Computed values

tetragonal LaPt$_{2}$Ge$_{2}$ / r²SCAN / bare plasma frequency ω$_{pl}$: 4.48 eV / Fermi velocity v$_{F}$ (rms): 5.40 ×10⁵ m/s / interconnect figure of merit ρλ: 14.0 ×10⁻¹⁶ Ω m² / minimum unscreened plasma frequency: 2.10 eV / ω$_{p}$,max: 5.28 eV / product of bulk resistivity and mean free path (ρ$_{0λ}$) along the optimal axis: 10.2 ×10⁻¹⁶ Ω m²
Y$_{2}$RuCu$_{3}$Ga$_{4}$ [P-4m2] / r²SCAN / bare plasma frequency ω$_{pl}$: 4.04 eV / Fermi velocity v$_{F}$ (rms): 5.28 ×10⁵ m/s / interconnect figure of merit ρλ: 17.0 ×10⁻¹⁶ Ω m² / minimum unscreened plasma frequency: 2.22 eV / ω$_{p}$,max: 4.69 eV / product of bulk resistivity and mean free path (ρ$_{0λ}$) along the optimal axis: 12.8 ×10⁻¹⁶ Ω m²
Ca$_{2}$LaCu$_{9}$ [R-3m] / r²SCAN / bare plasma frequency ω$_{pl}$: 3.61 eV / Fermi velocity v$_{F}$ (rms): 3.98 ×10⁵ m/s / interconnect figure of merit ρλ: 16.8 ×10⁻¹⁶ Ω m² / minimum unscreened plasma frequency: 3.43 eV / ω$_{p}$,max: 3.97 eV / product of bulk resistivity and mean free path (ρ$_{0λ}$) along the optimal axis: 15.1 ×10⁻¹⁶ Ω m²
Sc3TiSb4 [Cmmm] / r²SCAN / bare plasma frequency ω$_{pl}$: 1.96 eV / Fermi velocity v$_{F}$ (rms): 3.90 ×10⁵ m/s / interconnect figure of merit ρλ: 53.2 ×10⁻¹⁶ Ω m² / minimum unscreened plasma frequency: 1.69 eV / ω$_{p}$,max: 2.22 eV / product of bulk resistivity and mean free path (ρ$_{0λ}$) along the optimal axis: 39.8 ×10⁻¹⁶ Ω m²
La$_{8}$CoAu$_{2}$ [C2/m] / r²SCAN / bare plasma frequency ω$_{pl}$: 1.98 eV / Fermi velocity v$_{F}$ (rms): 2.23 ×10⁵ m/s / interconnect figure of merit ρλ: 30.4 ×10⁻¹⁶ Ω m² / minimum unscreened plasma frequency: 1.83 eV / ω$_{p}$,max: 2.17 eV / product of bulk resistivity and mean free path (ρ$_{0λ}$) along the optimal axis: 26.9 ×10⁻¹⁶ Ω m²
Ca2PtZn2 [C2/c] / r²SCAN / bare plasma frequency ω$_{pl}$: 3.23 eV / Fermi velocity v$_{F}$ (rms): 4.60 ×10⁵ m/s / interconnect figure of merit ρλ: 24.4 ×10⁻¹⁶ Ω m² / minimum unscreened plasma frequency: 2.93 eV / ω$_{p}$,max: 3.65 eV / product of bulk resistivity and mean free path (ρ$_{0λ}$) along the optimal axis: 21.7 ×10⁻¹⁶ Ω m²
YMg$_{4}$Ag [P-62m] / r²SCAN / bare plasma frequency ω$_{pl}$: 3.62 eV / Fermi velocity v$_{F}$ (rms): 4.28 ×10⁵ m/s / interconnect figure of merit ρλ: 17.9 ×10⁻¹⁶ Ω m² / minimum unscreened plasma frequency: 2.98 eV / ω$_{p}$,max: 4.64 eV / product of bulk resistivity and mean free path (ρ$_{0λ}$) along the optimal axis: 11.2 ×10⁻¹⁶ Ω m²
YFeB14 [Imma] / r²SCAN / bare plasma frequency ω$_{pl}$: 1.72 eV / Fermi velocity v$_{F}$ (rms): 3.24 ×10⁵ m/s / interconnect figure of merit ρλ: 57.6 ×10⁻¹⁶ Ω m² / minimum unscreened plasma frequency: 1.31 eV / ω$_{p}$,max: 2.18 eV / product of bulk resistivity and mean free path (ρ$_{0λ}$) along the optimal axis: 35.6 ×10⁻¹⁶ Ω m²
La$_{3}$Cu$_{8}$Ga$_{3}$ [C2/m] / r²SCAN / bare plasma frequency ω$_{pl}$: 3.43 eV / Fermi velocity v$_{F}$ (rms): 3.99 ×10⁵ m/s / interconnect figure of merit ρλ: 17.7 ×10⁻¹⁶ Ω m² / minimum unscreened plasma frequency: 2.86 eV / ω$_{p}$,max: 4.29 eV / product of bulk resistivity and mean free path (ρ$_{0λ}$) along the optimal axis: 12.1 ×10⁻¹⁶ Ω m²
SrCa$_{2}$Pd$_{6}$PtB$_{2}$ [R-3m] / r²SCAN / bare plasma frequency ω$_{pl}$: 2.84 eV / Fermi velocity v$_{F}$ (rms): 4.82 ×10⁵ m/s / interconnect figure of merit ρλ: 31.3 ×10⁻¹⁶ Ω m² / minimum unscreened plasma frequency: 2.37 eV / ω$_{p}$,max: 3.59 eV / product of bulk resistivity and mean free path (ρ$_{0λ}$) along the optimal axis: 21.3 ×10⁻¹⁶ Ω m²
Nb2PtS5 [C2/m] / r²SCAN / bare plasma frequency ω$_{pl}$: 0.52 eV / Fermi velocity v$_{F}$ (rms): 1.30 ×10⁵ m/s / interconnect figure of merit ρλ: 287 ×10⁻¹⁶ Ω m² / minimum unscreened plasma frequency: 0.33 eV / ω$_{p}$,max: 0.66 eV / product of bulk resistivity and mean free path (ρ$_{0λ}$) along the optimal axis: 230 ×10⁻¹⁶ Ω m²
ordered Hf$_{0.5}$Ti$_{0.5}$Fe$_{2}$ [F-43m] / r²SCAN / bare plasma frequency ω$_{pl}$: 3.99 eV / Fermi velocity v$_{F}$ (rms): 3.77 ×10⁵ m/s / interconnect figure of merit ρλ: 12.4 ×10⁻¹⁶ Ω m² / transport spin polarization: 20 %
CrAs$_{4}$ [C2/c] / r²SCAN / bare plasma frequency ω$_{pl}$: 2.21 eV / Fermi velocity v$_{F}$ (rms): 3.20 ×10⁵ m/s / interconnect figure of merit ρλ: 35.0 ×10⁻¹⁶ Ω m² / minimum unscreened plasma frequency: 1.80 eV / ω$_{p}$,max: 2.41 eV / product of bulk resistivity and mean free path (ρ$_{0λ}$) along the optimal axis: 30.2 ×10⁻¹⁶ Ω m²
Ba$_{2}$TiSe$_{3}$S [Immm] / r²SCAN+rVV10 / bare plasma frequency ω$_{pl}$: 0.38 eV / Fermi velocity v$_{F}$ (rms): 2.33 ×10⁵ m/s / interconnect figure of merit ρλ: 893 ×10⁻¹⁶ Ω m² / minimum unscreened plasma frequency: 0.05 eV / ω$_{p}$,max: 0.49 eV / product of bulk resistivity and mean free path (ρ$_{0λ}$) along the optimal axis: 580 ×10⁻¹⁶ Ω m²
Nb4Fe3Si5 [Amm2] / r²SCAN / bare plasma frequency ω$_{pl}$: 1.51 eV / Fermi velocity v$_{F}$ (rms): 1.83 ×10⁵ m/s / interconnect figure of merit ρλ: 43.9 ×10⁻¹⁶ Ω m² / minimum unscreened plasma frequency: 1.25 eV / ω$_{p}$,max: 1.67 eV / product of bulk resistivity and mean free path (ρ$_{0λ}$) along the optimal axis: 33.8 ×10⁻¹⁶ Ω m²
CaRhBi [Pnma] / r²SCAN / bare plasma frequency ω$_{pl}$: 3.46 eV / Fermi velocity v$_{F}$ (rms): 4.55 ×10⁵ m/s / interconnect figure of merit ρλ: 20.0 ×10⁻¹⁶ Ω m² / minimum unscreened plasma frequency: 3.06 eV / ω$_{p}$,max: 3.82 eV / product of bulk resistivity and mean free path (ρ$_{0λ}$) along the optimal axis: 16.0 ×10⁻¹⁶ Ω m²
MgPd6Au2 [C2/m] / r²SCAN / bare plasma frequency ω$_{pl}$: 3.63 eV / Fermi velocity v$_{F}$ (rms): 3.11 ×10⁵ m/s / interconnect figure of merit ρλ: 14.5 ×10⁻¹⁶ Ω m² / minimum unscreened plasma frequency: 3.22 eV / ω$_{p}$,max: 3.91 eV / product of bulk resistivity and mean free path (ρ$_{0λ}$) along the optimal axis: 11.0 ×10⁻¹⁶ Ω m²
Mn$_{3}$Ni$_{2}$Pt$_{3}$ [Immm] / r²SCAN / bare plasma frequency ω$_{pl}$: 2.98 eV / Fermi velocity v$_{F}$ (rms): 3.81 ×10⁵ m/s / interconnect figure of merit ρλ: 22.8 ×10⁻¹⁶ Ω m² / minimum unscreened plasma frequency: 1.92 eV / ω$_{p}$,max: 3.75 eV / product of bulk resistivity and mean free path (ρ$_{0λ}$) along the optimal axis: 14.7 ×10⁻¹⁶ Ω m²
ZrNiSb [Pnma] / r²SCAN / bare plasma frequency ω$_{pl}$: 2.80 eV / Fermi velocity v$_{F}$ (rms): 3.36 ×10⁵ m/s / interconnect figure of merit ρλ: 21.7 ×10⁻¹⁶ Ω m² / minimum unscreened plasma frequency: 2.33 eV / ω$_{p}$,max: 3.39 eV / product of bulk resistivity and mean free path (ρ$_{0λ}$) along the optimal axis: 15.6 ×10⁻¹⁶ Ω m²
Er5Ge3C [P63/mcm] / r²SCAN / bare plasma frequency ω$_{pl}$: 2.01 eV / Fermi velocity v$_{F}$ (rms): 2.20 ×10⁵ m/s / interconnect figure of merit ρλ: 29.5 ×10⁻¹⁶ Ω m² / minimum unscreened plasma frequency: 1.22 eV / ω$_{p}$,max: 3.01 eV / product of bulk resistivity and mean free path (ρ$_{0λ}$) along the optimal axis: 14.2 ×10⁻¹⁶ Ω m²
Sr$_{2}$LaGaO [P4/mmm] / r²SCAN+rVV10 / bare plasma frequency ω$_{pl}$: 1.15 eV / Fermi velocity v$_{F}$ (rms): 2.55 ×10⁵ m/s / interconnect figure of merit ρλ: 105 ×10⁻¹⁶ Ω m² / minimum unscreened plasma frequency: 0.94 eV / ω$_{p}$,max: 1.24 eV / product of bulk resistivity and mean free path (ρ$_{0λ}$) along the optimal axis: 93.5 ×10⁻¹⁶ Ω m²
La10Sn3As3 [P-62m] / r²SCAN / bare plasma frequency ω$_{pl}$: 1.52 eV / Fermi velocity v$_{F}$ (rms): 1.92 ×10⁵ m/s / interconnect figure of merit ρλ: 46.0 ×10⁻¹⁶ Ω m² / minimum unscreened plasma frequency: 1.43 eV / ω$_{p}$,max: 1.67 eV / product of bulk resistivity and mean free path (ρ$_{0λ}$) along the optimal axis: 39.7 ×10⁻¹⁶ Ω m²
La$_{2}$MgSi$_{2}$ [P4/mbm] / r²SCAN / bare plasma frequency ω$_{pl}$: 2.37 eV / Fermi velocity v$_{F}$ (rms): 3.85 ×10⁵ m/s / interconnect figure of merit ρλ: 35.4 ×10⁻¹⁶ Ω m² / minimum unscreened plasma frequency: 2.29 eV / ω$_{p}$,max: 2.51 eV / product of bulk resistivity and mean free path (ρ$_{0λ}$) along the optimal axis: 31.4 ×10⁻¹⁶ Ω m²
SrAu$_{2}$Al$_{4}$ [Pnma] / r²SCAN / bare plasma frequency ω$_{pl}$: 3.62 eV / Fermi velocity v$_{F}$ (rms): 5.83 ×10⁵ m/s / interconnect figure of merit ρλ: 24.1 ×10⁻¹⁶ Ω m² / minimum unscreened plasma frequency: 1.95 eV / ω$_{p}$,max: 5.38 eV / product of bulk resistivity and mean free path (ρ$_{0λ}$) along the optimal axis: 11.5 ×10⁻¹⁶ Ω m²